crystal & space group & case & method & remark & result \\
\hline
aluminum bismuth telluride AlBiTe2 & No. 15 & - & MACE-MPA-0 (machine-learned potential) & - & highest zone-centre vibration of the computed cell 266.5 cm⁻¹ \\
intermetallic Hf3TaV2 & No. 99 & - & PET-OMat-S (machine-learned potential) & - & highest zone-centre vibration of the computed cell 255.8 cm⁻¹; energy of mixing from Ta2V and Hf2V in the P4/nmm structure 50.40 meV/atom \\
BiAsS3 & No. 31 & - & PET-OMAD-S+D3(BJ) (machine-learned potential) & - & highest zone-centre vibration of the computed cell 341.9 cm⁻¹ \\
manganese aluminum telluride MnAl2Te4 & No. 121 & sheared by +3.38% between the [001] and [110] axes & hybrid DFT (HSE06) & - & highest zone-centre vibration of the computed cell 372.4 cm⁻¹; largest spin moment on one atom 4.609 μB; energy relative to the unstrained cell 1.995 meV/atom; shear stress 0.589 GPa \\
intermetallic Ti4AlBi & No. 12 & - & PET-OMAD-S (machine-learned potential) & - & highest zone-centre vibration of the computed cell 302.8 cm⁻¹ \\
HfS2BrCl & No. 1 & - & HSE06+D3 & - & highest zone-centre vibration of the computed cell 572.3 cm⁻¹; energy of mixing from HfS2Br2 and HfS2Cl2 in the P-1 structure 4.224 meV/atom \\
Sc3CSn & Pm-3m & - & DFT-PBEsol & - & highest zone-centre vibration of the computed cell 533.0 cm⁻¹; Poisson's ratio (Hill average) 0.184; longitudinal speed of sound in a polycrystal 6.801 km/s; transverse speed of sound in a polycrystal 4.233 km/s; elastic Debye temperature 529.7 K \\
Li3PSO3 & Cm & - & MACE-MPA-0 (machine-learned potential) & - & highest zone-centre vibration of the computed cell 970.6 cm⁻¹ \\
ZnGaAlS3O & No. 1 & - & hybrid DFT (HSE06) & - & highest zone-centre vibration of the computed cell 706.9 cm⁻¹; energy of mixing from ZnGaAlS4 and ZnGaAlO4 in the I-4 structure 42.42 meV/atom \\
CaScPO & Pmma & - & DFT (r2SCAN) & - & highest zone-centre vibration of the computed cell 538.0 cm⁻¹ \\
Au2CdSiSe3Te & Cm & - & hybrid DFT (HSE06) & - & highest zone-centre vibration of the computed cell 426.3 cm⁻¹ \\
FeAs2O & No. 26 & under uniaxial strain of -3.6% in the [100] direction, other dimensions fixed & rVV10 & - & highest zone-centre vibration of the computed cell 529.7 cm⁻¹; largest spin moment on one atom 2.809 μB; uniaxial stress, positive in tension -4.647 GPa \\
zinc lead telluride ZnPb3Te4 & No. 215 & - & DFT-PBEsol & - & highest zone-centre vibration of the computed cell 140.3 cm⁻¹ \\
intermetallic Ni3Ag & No. 25 & - & MACE-MPA-0 (machine-learned potential) & - & highest zone-centre vibration of the computed cell 278.6 cm⁻¹ \\
LaCr2Ge2C & P4/mmm & - & DFT (r2SCAN) & doubtful: the cells may be in different spin or electronic states, so their differences needn't come from the stated change & highest zone-centre vibration of the computed cell 580.1 cm⁻¹ \\
CdZn3SeS2Te & No. 8 & - & DFT (r2SCAN) & - & highest zone-centre vibration of the computed cell 285.8 cm⁻¹; energy of mixing from CdZn3S3Te and CdZn3Se3Te in the Cm structure 5.818 meV/atom \\